[r2SCAN+rVV10] In(101)/MoN(0001) interface: work of separation = 1.88 J m⁻², work of adhesion (capped at twice the metal surface energy) = 1.03 J m⁻², contact angle θ = 0 degrees, separation between the metal and substrate slabs = 1.71 angstrom
[r2SCAN+SOC] monoclinic Tl2Sr3I8 in C2/m: r²SCAN energy gap with spin-orbit interaction = 3.45 eV
[HSE06] triclinic La2Bi7O14 in P1: computed minimum direct band gap = 1.26 eV
[r²SCAN] rhombohedral Sr3MgAl8 in R3m: magnesium electric field gradient (Vzz) = -0.21 ×10²¹ V/m², Mg-site field-gradient asymmetry parameter = 0.00, unsigned quadrupole coupling constant (QCC) of Mg = 0.992 MHz, highest Mg NQR frequency = 0.298 MHz
[r²SCAN] monoclinic ZrO2 in P2_1/c, F_{O}-Sc_{Zr} complex: pairing energy (positive if bound) for F_{O}• + Sc_{Zr}′ ⇌ (F_{O}-Sc_{Zr})× = 0.46 eV
[MEAM (force field)] cubic PdAl in P2_13, +2% biaxial strain in the (001) plane, other dimensions held: lowest zone-centre optic mode frequency (negative when imaginary) = 82.90 1/cm
[r²SCAN] trigonal MoZnInF6 in P312: net magnetization = 0.3 μB per atom
[PBEsol] tetragonal LaFe2Ga2 in I4/mmm: lowest zone-centre optic mode frequency (negative when imaginary) = 83.00 1/cm